RPBE gives the (10-10) surface plane of CaCu5-type Fe5Y (remark: on the Fe side of (10−10), next to Fe) a dissociative adsorption barrier of gas-phase CH4 (RPBE) of 0.947 eV, a CH4 dissociation TS energy (RPBE) of 0.95 eV and an E_ads(dissociated CH4, adjacent fragments, RPBE) of 0.11 eV.